Computed values

| crystal | space group | method | result |
|---|---|---|---|
| CaRu2S6 | P-31m | SevenNet-0 (machine-learned potential) | cell volume V 170.2 Å³; number of atoms in the cell 9 |
| Ca₂VO₄ | Fd3̄m, No. 227 | DFT (r2SCAN) | cell volume V (Z = 8) 737.9 Å³ |
| Ca₃PtZn₂ | Pnma, No. 62 | DFT (r2SCAN) | cell volume V (Z = 4) 620.6 Å³ |
| alpha-cristobalite SiO₂ | - | DFT (r2SCAN) | cell volume V (12 atoms) 171.9 Å³ |
| Na₂Ge₂O₅ | Pbca, No. 61 | DFT (r2SCAN) | cell volume V (Z = 8) 922.3 Å³ |
| Cu₂HgGeTeS₃ | Cm, No. 8 | hybrid DFT (HSE06) | cell volume V (16 atoms) 354.9 Å³ |
| YGa₃ | Pm3̄m, No. 221 | DFT (LDA) | cell volume V 72.04 Å³; number of formula units Z 1 |
| Y₅Bi₂O₆F₉ | Cmc2₁, No. 36 | DFT (r2SCAN) | cell volume V 1242 Å³; number of atoms in the cell 88 |
| cubic perovskite CsCaBr₃ | - | AM05 | cell volume V 186.4 Å³; number of formula units Z 1 |
| In₆AsSb₅ | Cm, No. 8 | MACE-MPA-0 (machine-learned potential) | cell volume V (24 atoms) 840.4 Å³ |
| C₃H₆N₈ | P1̄, No. 2 | r2SCAN+rVV10 | cell volume V 279.5 Å³; number of formula units Z 2; volume per atom 8.220 Å³ |
| Li2CaNpF8 | C2 | r2SCAN+U | cell volume V (24 atoms) 295.9 Å³ |
| marcasite FeS2 | Pnnm | r2SCAN+rVV10 | cell volume V 80.16 Å³; number of atoms in the cell 6 |
| Ti₈Co₆PdPt | P2/m, No. 10 | EAM (force field) | cell volume V 237.4 Å³; number of atoms in the cell 16 |
| SrZnIn | Pnma, No. 62 | DFT (r2SCAN) | cell volume V (12 atoms) 318.0 Å³; volume per atom 26.50 Å³ |
| ZrTaCN | P4/mmm, No. 123 | DFT (r2SCAN) | cell volume V 46.49 Å³; number of atoms in the cell 4; volume per atom 11.62 Å³ |
| BaAs₂ | P2₁/m, No. 11 | HSEsol | cell volume V (6 atoms) 167.2 Å³ |
| BaCaTe₄ | P4/nbm, No. 125 | r2SCAN+rVV10 | cell volume V 415.2 Å³; number of formula units Z 2; volume per atom 34.60 Å³ |
| Ta₂O₅ | Pmmn, No. 59 | r2SCAN+SOC | cell volume V (Z = 2) 193.1 Å³; volume per atom 13.79 Å³ |
| Y₃In₄Al₂ | C2/m, No. 12 | DFT (PBEsol) | cell volume V (Z = 2) 413.3 Å³ |
| Zn₂CdTe₃ | Cmc2₁, No. 36 | PET-MAD-S 1.6+D3(BJ) (machine-learned potential) | cell volume V (Z = 4) 719.5 Å³ |
| AlHf₃N₅ | P2₁/m, No. 11 | DFT (r2SCAN) | cell volume V (18 atoms) 223.6 Å³ |
| MgGeN₂ | R3̄m, No. 166 | DFT (r2SCAN) | cell volume V (hexagonal axes, Z = 3) 112.8 Å³; volume per atom 9.400 Å³ |
| Sn2ZnO3 | P21/m | DFT (LDA) | cell volume V (Z = 2) 193.5 Å³; volume per atom 16.12 Å³ |
| Ca₂Pb₄Te₂Se₃S | Pmmm, No. 47 | PET-OMat-S (machine-learned potential) | cell volume V 365.9 Å³; number of atoms in the cell 12 |
| MgHgTe₁₀ | C2/m, No. 12 | DFT (PBEsol) | cell volume V (24 atoms) 755.3 Å³ |
| BaSrAg₂Sb₂Se₆ | Pm, No. 6 | PET-OMat-S+D3(BJ) (machine-learned potential) | cell volume V 315.4 Å³; number of atoms in the cell 12 |
| Ca₅ZnO₆ | C2/m, No. 12 | r2SCAN+rVV10 | cell volume V (24 atoms) 310.6 Å³ |
| IrTaO₄ | I4₁md, No. 109 | DFT (r2SCAN) | cell volume V 272.4 Å³; number of atoms in the cell 24 |
| MnFe2Si | Fm-3m | vdW-DF-cx | cell volume V (16 atoms) 169.7 Å³ |
| TaNb₃Se₈ | P2/m, No. 10 | DFT (r2SCAN) | cell volume V 269.7 Å³; number of formula units Z 1 |
| orthorhombic perovskite BaTiO₃ | - | MS1 | cell volume V (10 atoms) 129.3 Å³ |